## Cs2HgGeSe4 in No. 82
r2SCAN results
cell volume V: 556.9 Å³
number of formula units Z: 2

## Mg2Zn4S3Se3 in P2/m
SevenNet-0 (machine-learned potential) results
cell volume V (12 atoms): 223.3 Å³

## PtGe2 in No. 58
r2SCAN results
cell volume V: 106.2 Å³
number of atoms in the cell: 6
volume per atom: 17.70 Å³

## SiSn in No. 186
optB88-vdW results
cell volume V: 111.3 Å³
number of formula units Z: 2

## BaZnGe3 in No. 107
LDA results
cell volume V (10 atoms): 212.5 Å³

## B2 HfRu in Pm-3m
PBE+D3 results
cell volume V (2 atoms): 33.34 Å³
volume per atom: 16.67 Å³

## HfVN2 in Imm2
PET-OMat-S (machine-learned potential) results
cell volume V: 82.72 Å³
number of atoms in the cell: 8

## C2H3P in Cmc21
rVV10 results
remark: doubtful: two programs disagree under rVV10
cell volume V (Z = 4): 310.9 Å³

## CuGe2Sb2 in No. 156
r²SCAN+rVV10 results
cell volume V (Z = 1): 128.1 Å³

## Al2Te3 in No. 44
r2SCAN results
cell volume V (Z = 2): 327.4 Å³

## CoPtCu in No. 44
PET-OMat-S (machine-learned potential) results
cell volume V: 77.80 Å³
number of atoms in the cell: 6

## VRuBi in No. 129
r²SCAN+rVV10 results
cell volume V (6 atoms): 110.6 Å³
volume per atom: 18.44 Å³

## TaWMo2Te8 in No. 156
rev-vdW-DF2 results
cell volume V (12 atoms): 309.1 Å³

## HfTiGe2 in Amm2
LDA results
cell volume V (8 atoms): 132.5 Å³
volume per atom: 16.56 Å³

## TiNiSi-type TiPtGe
MACE-MPA-0 (machine-learned potential) results
cell volume V (12 atoms): 189.9 Å³
volume per atom: 15.83 Å³

## Ta3MoCo2B4 in No. 25
r2SCAN results
cell volume V (10 atoms): 107.2 Å³

## Cu2HgTeI2 in No. 36
r²SCAN+rVV10 results
cell volume V (24 atoms): 708.5 Å³

## PbZnSnS4 in No. 160
LDA results
cell volume V (hexagonal axes): 503.8 Å³
number of formula units Z: 3
volume per atom: 23.99 Å³

## TaSe4 in No. 124
WC results
cell volume V (Z = 2): 221.3 Å³

## LuZnFeO4 in No. 160
r²SCAN+U results
cell volume V (hexagonal axes, 21 atoms): 255.2 Å³

## GaAl2As3 in Cm
PBEsol results
cell volume V (Z = 2): 275.9 Å³
volume per atom: 22.99 Å³

## SnGe2Si in No. 122
r2SCAN results
cell volume V: 394.4 Å³
number of formula units Z: 4

## CdTaS2 in No. 194
r2SCAN results
cell volume V (Z = 2): 164.7 Å³

## NaCl-type GdS
r2SCAN results
cell volume V: 174.6 Å³
number of atoms in the cell: 8